Simulation summary

Q: What does r²SCAN shifted to the HSE06 gap give for PrBiCu2O2S2 in P4mm?
A: The refractive index extrapolated to infinite wavelength is 2.78, the high-frequency dielectric constant is 7.74, the index of refraction n for 589 nm light is 3.02, the optical anisotropy Δn in the long-wavelength limit is 0.082, the double refraction for 589 nm light is 0.130 and the lowest photon energy with direct absorption coefficient α_dir ≥ 1 μm⁻¹ is 1.59 eV.

Q: What does r²SCAN shifted to the HSE06 gap give for InZnLiF6 in P4_2nm, No. 102?
A: The refractive index extrapolated to infinite wavelength is 1.47, the high-frequency dielectric constant is 2.17, the index of refraction n for 589 nm light is 1.48, the optical anisotropy Δn in the long-wavelength limit is 0.025, the double refraction for 589 nm light is 0.026 and the νd is 86.

Task: estimate the r²SCAN+rVV10 shifted to the HSE06 gap result for C14H18N4O3 in P-1, No. 2.
Answer: refractive index extrapolated to infinite wavelength 1.72, high-frequency dielectric constant 2.95, index of refraction n for 589 nm light 1.76, optical anisotropy Δn in the long-wavelength limit 0.262, double refraction for 589 nm light 0.298 and νd 24

Q: What does r²SCAN+rVV10 shifted to the HSE06 gap give for PaCl5 in C2/c, No. 15?
A: The refractive index extrapolated to infinite wavelength is 1.91, the high-frequency dielectric constant is 3.64, the index of refraction n for 589 nm light is 1.98, the optical anisotropy Δn in the long-wavelength limit is 0.032, the double refraction for 589 nm light is 0.024 and the νd is 17.

Task: estimate the r²SCAN+rVV10 shifted to the HSE06 gap result for PbCa2Rb3Br9 in P-3m1, No. 164.
Answer: refractive index extrapolated to infinite wavelength 1.78, high-frequency dielectric constant 3.16, index of refraction n for 589 nm light 1.82, optical anisotropy Δn in the long-wavelength limit 0.002, double refraction for 589 nm light 0.002 and νd 25

Task: estimate the r²SCAN+rVV10 shifted to the HSE06 gap result for La3N2Cl3 in Cmcm, No. 63.
Answer: refractive index extrapolated to infinite wavelength 2.22, high-frequency dielectric constant 4.93, index of refraction n for 589 nm light 2.31, optical anisotropy Δn in the long-wavelength limit 0.132, double refraction for 589 nm light 0.159 and lowest photon energy with direct absorption coefficient α_dir ≥ 1 μm⁻¹ 2.85 eV

Task: estimate the r²SCAN shifted to the HSE06 gap result for Cs2CaPuO6 in Fm-3m.
Answer: refractive index extrapolated to infinite wavelength 2.11, high-frequency dielectric constant 4.43, index of refraction n for 589 nm light 2.24, lowest photon energy with direct absorption coefficient α_dir ≥ 1 μm⁻¹ 2.37 eV, calculated offset of the absorption onset above the band gap 0.01 eV and lowest photon energy with direct absorption coefficient α_dir ≥ 10 μm⁻¹ 3.41 eV

Q: What does r²SCAN shifted to the HSE06 gap give for Rb2K2O(NO2)2 in Immm?
A: The refractive index extrapolated to infinite wavelength is 1.59, the high-frequency dielectric constant is 2.52, the index of refraction n for 589 nm light is 1.48, the optical anisotropy Δn in the long-wavelength limit is 0.213, the double refraction for 589 nm light is 0.025 and the lowest photon energy with direct absorption coefficient α_dir ≥ 1 μm⁻¹ is 1.64 eV.

Q: What does r²SCAN+rVV10 shifted to the HSE06 gap give for PdP4F12 in I-43m?
A: The refractive index extrapolated to infinite wavelength is 1.60, the high-frequency dielectric constant is 2.55, the index of refraction n for 589 nm light is 1.62, the νd is 33, the lowest photon energy with direct absorption coefficient α_dir ≥ 1 μm⁻¹ is 5.99 eV and the calculated offset of the absorption onset above the band gap is 0.00 eV.

Task: estimate the r²SCAN shifted to the HSE06 gap result for Nd4Na5Si4O16F in I-4, No. 82.
Answer: refractive index extrapolated to infinite wavelength 1.71, high-frequency dielectric constant 2.92, index of refraction n for 589 nm light 1.73, optical anisotropy Δn in the long-wavelength limit 0.010, double refraction for 589 nm light 0.010 and νd 57

Q: What does r²SCAN shifted to the HSE06 gap give for MgEuF4 in Cmcm, No. 63?
A: The refractive index extrapolated to infinite wavelength is 1.50, the high-frequency dielectric constant is 2.26, the index of refraction n for 589 nm light is 1.52, the optical anisotropy Δn in the long-wavelength limit is 0.014, the double refraction for 589 nm light is 0.014 and the νd is 44.

Task: estimate the r²SCAN+rVV10 shifted to the HSE06 gap result for K2BaSiTe4 in I-42m.
Answer: refractive index extrapolated to infinite wavelength 2.42, high-frequency dielectric constant 5.84, index of refraction n for 589 nm light 2.64, optical anisotropy Δn in the long-wavelength limit 0.066, double refraction for 589 nm light 0.080 and lowest photon energy with direct absorption coefficient α_dir ≥ 1 μm⁻¹ 2.80 eV

Q: What does r²SCAN shifted to the HSE06 gap give for BaHgO2 in R-3m?
A: The refractive index extrapolated to infinite wavelength is 1.88, the high-frequency dielectric constant is 3.53, the index of refraction n for 589 nm light is 1.93, the optical anisotropy Δn in the long-wavelength limit is 0.292, the double refraction for 589 nm light is 0.331 and the νd is 24.

Q: What does r²SCAN shifted to the HSE06 gap give for AuBa2F6 in Cmce, No. 64?
A: The refractive index extrapolated to infinite wavelength is 1.65, the high-frequency dielectric constant is 2.71, the index of refraction n for 589 nm light is 1.67, the optical anisotropy Δn in the long-wavelength limit is 0.057, the double refraction for 589 nm light is 0.065 and the νd is 42.

Task: estimate the r²SCAN+rVV10 shifted to the HSE06 gap result for C2H5ClZn in Pbca, No. 61.
Answer: refractive index extrapolated to infinite wavelength 1.76, high-frequency dielectric constant 3.10, index of refraction n for 589 nm light 1.79, optical anisotropy Δn in the long-wavelength limit 0.111, double refraction for 589 nm light 0.128 and νd 33

Q: What does r²SCAN+U+rVV10 shifted to the HSE06 gap give for Fe2MnCsBr8 in Cm, No. 8?
A: The refractive index extrapolated to infinite wavelength is 1.93, the high-frequency dielectric constant is 3.72, the index of refraction n for 589 nm light is 2.08, the optical anisotropy Δn in the long-wavelength limit is 0.028, the double refraction for 589 nm light is 0.143 and the lowest photon energy with direct absorption coefficient α_dir ≥ 1 μm⁻¹ is 1.74 eV.

Task: estimate the r²SCAN+U+rVV10 shifted to the HSE06 gap result for VBiTlI6 in P312, No. 149.
Answer: refractive index extrapolated to infinite wavelength 2.36, high-frequency dielectric constant 5.55, index of refraction n for 589 nm light 2.55, optical anisotropy Δn in the long-wavelength limit 0.054, double refraction for 589 nm light 0.071 and νd 8.0

Task: estimate the r²SCAN+rVV10 shifted to the HSE06 gap result for InTlK2Cl6 in R3, No. 146.
Answer: refractive index extrapolated to infinite wavelength 1.75, high-frequency dielectric constant 3.05, index of refraction n for 589 nm light 1.79, optical anisotropy Δn in the long-wavelength limit 0.016, double refraction for 589 nm light 0.018 and νd 24

Q: What does r²SCAN+rVV10 shifted to the HSE06 gap give for C10H14O2 in Cc, No. 9?
A: The refractive index extrapolated to infinite wavelength is 1.63, the high-frequency dielectric constant is 2.67, the index of refraction n for 589 nm light is 1.65, the optical anisotropy Δn in the long-wavelength limit is 0.137, the double refraction for 589 nm light is 0.150 and the νd is 51.

Task: estimate the r²SCAN+rVV10 shifted to the HSE06 gap result for C15H17ClO in P21.
Answer: refractive index extrapolated to infinite wavelength 1.77, high-frequency dielectric constant 3.13, index of refraction n for 589 nm light 1.83, optical anisotropy Δn in the long-wavelength limit 0.315, double refraction for 589 nm light 0.402 and νd 15

Q: What does r²SCAN+rVV10 shifted to the HSE06 gap give for Ba2Li2AsP in P-6m2, No. 187?
A: The refractive index extrapolated to infinite wavelength is 2.76, the high-frequency dielectric constant is 7.61, the index of refraction n for 589 nm light is 3.46, the optical anisotropy Δn in the long-wavelength limit is 0.212, the double refraction for 589 nm light is 0.037 and the lowest photon energy with direct absorption coefficient α_dir ≥ 1 μm⁻¹ is 1.65 eV.

Q: What does r²SCAN shifted to the HSE06 gap give for GaNaCl2F2 in Cmcm, No. 63?
A: The refractive index extrapolated to infinite wavelength is 1.56, the high-frequency dielectric constant is 2.43, the index of refraction n for 589 nm light is 1.58, the optical anisotropy Δn in the long-wavelength limit is 0.118, the double refraction for 589 nm light is 0.126 and the νd is 52.

Task: estimate the r²SCAN shifted to the HSE06 gap result for NaSi in C2/c, No. 15.
Answer: refractive index extrapolated to infinite wavelength 3.02, high-frequency dielectric constant 9.11, index of refraction n for 589 nm light 3.92, optical anisotropy Δn in the long-wavelength limit 0.087, double refraction for 589 nm light 0.336 and lowest photon energy with direct absorption coefficient α_dir ≥ 1 μm⁻¹ 1.83 eV

Task: estimate the r²SCAN+rVV10 shifted to the HSE06 gap result for RbH2I in Pmmn, No. 59.
Answer: refractive index extrapolated to infinite wavelength 1.68, high-frequency dielectric constant 2.83, index of refraction n for 589 nm light 1.72, optical anisotropy Δn in the long-wavelength limit 0.055, double refraction for 589 nm light 0.061 and νd 29

Q: What does r²SCAN shifted to the HSE06 gap give for Nb3ScSe6 in P6_3/mcm, No. 193?
A: The refractive index extrapolated to infinite wavelength is 3.68, the high-frequency dielectric constant is 13.5, the index of refraction n for 589 nm light is 4.32, the optical anisotropy Δn in the long-wavelength limit is 0.478, the double refraction for 589 nm light is 0.857 and the lowest photon energy with direct absorption coefficient α_dir ≥ 1 μm⁻¹ is 1.17 eV.

Task: estimate the r²SCAN+rVV10 shifted to the HSE06 gap result for Ba3AsP in P21/c.
Answer: refractive index extrapolated to infinite wavelength 2.91, high-frequency dielectric constant 8.46, index of refraction n for 589 nm light 3.49, optical anisotropy Δn in the long-wavelength limit 0.088, double refraction for 589 nm light 0.668 and lowest photon energy with direct absorption coefficient α_dir ≥ 1 μm⁻¹ 1.21 eV

Task: estimate the r²SCAN+rVV10 shifted to the HSE06 gap result for Tl2PbSe2O8 in R-3m, No. 166.
Answer: refractive index extrapolated to infinite wavelength 2.02, high-frequency dielectric constant 4.09, index of refraction n for 589 nm light 2.07, optical anisotropy Δn in the long-wavelength limit 0.033, double refraction for 589 nm light 0.037 and νd 28

Task: estimate the r²SCAN+rVV10 shifted to the HSE06 gap result for Zn5Te4Se in P3m1, No. 156.
Answer: refractive index extrapolated to infinite wavelength 2.67, high-frequency dielectric constant 7.14, index of refraction n for 589 nm light 2.89, optical anisotropy Δn in the long-wavelength limit 0.036, double refraction for 589 nm light 0.063 and lowest photon energy with direct absorption coefficient α_dir ≥ 1 μm⁻¹ 1.93 eV

Q: What does r²SCAN+rVV10 shifted to the HSE06 gap give for AuAgKBr6 in P1, No. 1?
A: The refractive index extrapolated to infinite wavelength is 2.41, the high-frequency dielectric constant is 5.79, the index of refraction n for 589 nm light is 2.35, the optical anisotropy Δn in the long-wavelength limit is 1.013, the double refraction for 589 nm light is 1.111 and the lowest photon energy with direct absorption coefficient α_dir ≥ 1 μm⁻¹ is 1.48 eV.

Q: What does r²SCAN+rVV10 shifted to the HSE06 gap give for TlNCl in Immm, No. 71?
A: The refractive index extrapolated to infinite wavelength is 1.90, the high-frequency dielectric constant is 3.59, the index of refraction n for 589 nm light is 1.95, the optical anisotropy Δn in the long-wavelength limit is 0.111, the double refraction for 589 nm light is 0.124 and the νd is 21.

Q: What does r²SCAN shifted to the HSE06 gap give for HfAcKO4 in I4mm, No. 107?
A: The refractive index extrapolated to infinite wavelength is 1.93, the high-frequency dielectric constant is 3.74, the index of refraction n for 589 nm light is 1.97, the optical anisotropy Δn in the long-wavelength limit is 0.014, the double refraction for 589 nm light is 0.013 and the νd is 43.

Task: estimate the r²SCAN shifted to the HSE06 gap result for SrSeO3 in P21/c.
Answer: refractive index extrapolated to infinite wavelength 1.79, high-frequency dielectric constant 3.20, index of refraction n for 589 nm light 1.82, optical anisotropy Δn in the long-wavelength limit 0.135, double refraction for 589 nm light 0.144 and νd 43